First-principles data

r²SCAN+U+rVV10 shifted to the HSE06 gap run on ZrVBr6 [P-31m] finished: long-wavelength index of refraction = 2.09, high-frequency dielectric constant ε∞ = 4.36, refractive index at a wavelength of 589 nm = 2.26, Δn(λ → ∞) = 0.263, Δn(589 nm) = 0.506, E_onset (direct absorption, α = 1/μm) = 2.50 eV
r²SCAN shifted to the HSE06 gap run on KAg2ZrF8 [P-1] finished: long-wavelength index of refraction = 1.90, high-frequency dielectric constant ε∞ = 3.63, refractive index at a wavelength of 589 nm = 1.39, Δn(λ → ∞) = 0.885, Δn(589 nm) = 0.720, E_onset (direct absorption, α = 1/μm) = 1.23 eV
r²SCAN+rVV10 shifted to the HSE06 gap run on C12H16NiO2S8 [P-1] finished: long-wavelength index of refraction = 2.48, high-frequency dielectric constant ε∞ = 6.16, refractive index at a wavelength of 589 nm = 2.02, Δn(λ → ∞) = 1.339, Δn(589 nm) = 0.452, E_onset (direct absorption, α = 1/μm) = 0.96 eV
r²SCAN shifted to the HSE06 gap run on BaYCuSeS2 [Cmcm] finished: long-wavelength index of refraction = 2.43, high-frequency dielectric constant ε∞ = 5.90, refractive index at a wavelength of 589 nm = 2.59, Δn(λ → ∞) = 0.077, Δn(589 nm) = 0.091, E_onset (direct absorption, α = 1/μm) = 2.66 eV
r²SCAN+rVV10 shifted to the HSE06 gap run on KAg2SbS4 [I-42m] finished: long-wavelength index of refraction = 2.44, high-frequency dielectric constant ε∞ = 5.95, refractive index at a wavelength of 589 nm = 2.71, Δn(λ → ∞) = 0.222, Δn(589 nm) = 0.300, E_onset (direct absorption, α = 1/μm) = 2.48 eV
r²SCAN+rVV10 shifted to the HSE06 gap run on Bi(AsF6)F2 [P21/m] finished: long-wavelength index of refraction = 1.59, high-frequency dielectric constant ε∞ = 2.52, refractive index at a wavelength of 589 nm = 1.60, Δn(λ → ∞) = 0.026, Δn(589 nm) = 0.027, Abbe number = 53
r²SCAN+rVV10 shifted to the HSE06 gap run on CsPuCl5 [C2/c] finished: long-wavelength index of refraction = 1.80, high-frequency dielectric constant ε∞ = 3.25, refractive index at a wavelength of 589 nm = 1.86, Δn(λ → ∞) = 0.098, Δn(589 nm) = 0.100, E_onset (direct absorption, α = 1/μm) = 2.69 eV
r²SCAN shifted to the HSE06 gap run on Na4CuAuAs2 [C2/m] finished: long-wavelength index of refraction = 3.27, high-frequency dielectric constant ε∞ = 10.7, refractive index at a wavelength of 589 nm = 2.80, Δn(λ → ∞) = 1.293, Δn(589 nm) = 2.327, E_onset (direct absorption, α = 1/μm) = 1.29 eV
r²SCAN+rVV10 shifted to the HSE06 gap run on C7H4Cu2N6 [P212121] finished: long-wavelength index of refraction = 1.97, high-frequency dielectric constant ε∞ = 3.88, refractive index at a wavelength of 589 nm = 2.06, Δn(λ → ∞) = 0.158, Δn(589 nm) = 0.188, Abbe number = 12
r²SCAN+rVV10 shifted to the HSE06 gap run on TlInCl4 [I41/amd] finished: long-wavelength index of refraction = 1.76, high-frequency dielectric constant ε∞ = 3.10, refractive index at a wavelength of 589 nm = 1.81, Δn(λ → ∞) = 0.011, Δn(589 nm) = 0.007, Abbe number = 24
r²SCAN+U shifted to the HSE06 gap run on CaMgMnO4F [C2/c] finished: long-wavelength index of refraction = 1.90, high-frequency dielectric constant ε∞ = 3.61, refractive index at a wavelength of 589 nm = 1.96, Δn(λ → ∞) = 0.064, Δn(589 nm) = 0.072, Abbe number = 21
r²SCAN shifted to the HSE06 gap run on Ag3SnP7 [P21/m] finished: long-wavelength index of refraction = 3.65, high-frequency dielectric constant ε∞ = 13.3, refractive index at a wavelength of 589 nm = 4.98, Δn(λ → ∞) = 0.219, Δn(589 nm) = 1.435, E_onset (direct absorption, α = 1/μm) = 1.46 eV
r²SCAN+rVV10 shifted to the HSE06 gap run on Ag2Hg3US6 [C2/m] finished: long-wavelength index of refraction = 3.15, high-frequency dielectric constant ε∞ = 9.90, refractive index at a wavelength of 589 nm = 3.38, Δn(λ → ∞) = 0.335, Δn(589 nm) = 0.901, E_onset (direct absorption, α = 1/μm) = 1.36 eV
r²SCAN shifted to the HSE06 gap run on Cu2FeInS4 [I-42m] finished: long-wavelength index of refraction = 3.10, high-frequency dielectric constant ε∞ = 9.59, refractive index at a wavelength of 589 nm = 4.30, Δn(λ → ∞) = 0.210, Δn(589 nm) = 0.739, E_onset (direct absorption, α = 1/μm) = 1.45 eV
r²SCAN+rVV10 shifted to the HSE06 gap run on C6H6CdN8O4 [C2/c] finished: long-wavelength index of refraction = 1.67, high-frequency dielectric constant ε∞ = 2.79, refractive index at a wavelength of 589 nm = 1.69, Δn(λ → ∞) = 0.154, Δn(589 nm) = 0.163, Abbe number = 46
r²SCAN+rVV10 shifted to the HSE06 gap run on C10H12F6NO2P [P-1] finished: long-wavelength index of refraction = 1.70, high-frequency dielectric constant ε∞ = 2.90, refractive index at a wavelength of 589 nm = 1.77, Δn(λ → ∞) = 0.412, Δn(589 nm) = 0.494, Abbe number = 11
r²SCAN+U shifted to the HSE06 gap run on RbK2GdCr2O8 [C2] finished: long-wavelength index of refraction = 1.92, high-frequency dielectric constant ε∞ = 3.70, refractive index at a wavelength of 589 nm = 2.10, Δn(λ → ∞) = 0.099, Δn(589 nm) = 0.101, E_onset (direct absorption, α = 1/μm) = 2.35 eV
r²SCAN shifted to the HSE06 gap run on LiAgPa2O6 [R3] finished: long-wavelength index of refraction = 2.08, high-frequency dielectric constant ε∞ = 4.32, refractive index at a wavelength of 589 nm = 2.13, Δn(λ → ∞) = 0.007, Δn(589 nm) = 0.008, Abbe number = 30
r²SCAN+U shifted to the HSE06 gap run on Mg2Cr2O7 [C2/m] finished: long-wavelength index of refraction = 2.87, high-frequency dielectric constant ε∞ = 8.24, Δn(λ → ∞) = 1.455, Δn(589 nm) = 2.311, E_onset (direct absorption, α = 1/μm) = 1.03 eV, calculated absorption threshold measured from the band-gap energy = 0.04 eV
r²SCAN+rVV10 shifted to the HSE06 gap run on C11H15BO3 [P-1] finished: long-wavelength index of refraction = 1.70, high-frequency dielectric constant ε∞ = 2.90, refractive index at a wavelength of 589 nm = 1.75, Δn(λ → ∞) = 0.358, Δn(589 nm) = 0.417, Abbe number = 21
r²SCAN shifted to the HSE06 gap run on PbHo2S4 [Pnma] finished: long-wavelength index of refraction = 2.62, high-frequency dielectric constant ε∞ = 6.85, refractive index at a wavelength of 589 nm = 2.80, Δn(λ → ∞) = 0.030, Δn(589 nm) = 0.031, Abbe number = 12
r²SCAN shifted to the HSE06 gap run on Pb8Zr5Ti3O24 [Pm] finished: long-wavelength index of refraction = 2.34, high-frequency dielectric constant ε∞ = 5.50, refractive index at a wavelength of 589 nm = 2.43, Δn(λ → ∞) = 0.052, Δn(589 nm) = 0.062, Abbe number = 21
r²SCAN+rVV10 shifted to the HSE06 gap run on silver bismuth selenide [Fdd2] finished: long-wavelength index of refraction = 4.60, high-frequency dielectric constant ε∞ = 21.1, refractive index at a wavelength of 589 nm = 5.05, Δn(λ → ∞) = 0.650, Δn(589 nm) = 0.350, E_onset (direct absorption, α = 1/μm) = 0.89 eV
r²SCAN+U shifted to the HSE06 gap run on PbMn2SnO8 [Cmmm] finished: long-wavelength index of refraction = 2.50, high-frequency dielectric constant ε∞ = 6.27, refractive index at a wavelength of 589 nm = 2.74, Δn(λ → ∞) = 0.257, Δn(589 nm) = 0.301, E_onset (direct absorption, α = 1/μm) = 2.55 eV